Sc₂OsCd in Fm3̄m, no. 225; DFT (r2SCAN); heat of formation -0.38 eV per atom